DFT results

Calculations on C8H4CuN2O4 in Pnma with r2SCAN+rVV10 yield a total magnetic moment per atom of 0.0 Bohr magnetons per atom.

Calculations on Li6NBr3 in Ibca with r2SCAN yield an avg. Bader vol. (Li) of 3.8 Å3, an avg. Bader vol. (N) of 33.6 Å3 and an avg. Bader vol. (Br) of 42.9 Å3.